We ran HSE06 on La2FeZnO6 [R-3, no. 148] and found that its volume of the conventional unit cell (hexagonal axes, 30 atoms) is 348.2 Å³.
We ran r2SCAN+D4 on CuInSbS4 [Imma, no. 74] and found that its volume of the conventional unit cell (28 atoms) is 588.7 Å³.
We ran r2SCAN+rVV10 on Ti6HCl12 [R-3, no. 148] and found that its volume of the conventional unit cell (hexagonal axes) is 1114 Å³ and its number of formula units Z is 3.
We ran r2SCAN+rVV10 on Tl2GaSnSe4 [C2, no. 5] and found that its volume of the conventional unit cell (Z = 2) is 444.3 Å³ and its volume per atom is 27.77 Å³.
When MgSnBi2 [I-42d, no. 122] is calculated with TPSS, the volume of the conventional unit cell (Z = 4) is 616.7 Å³.
We ran r2SCAN on L21 Co2MnGe and found that its volume of the conventional unit cell (16 atoms) is 183.8 Å³ and its volume per atom is 11.49 Å³.
We ran r2SCAN+rVV10 on NaGe2N3 [Cmc2_1, no. 36] and found that its volume of the conventional unit cell (24 atoms) is 291.6 Å³.
We ran r2SCAN on Na3RuO4 [C2/m, no. 12] and found that its volume of the conventional unit cell is 746.2 Å³, its number of atoms in the cell is 64 and its volume per atom is 11.66 Å³.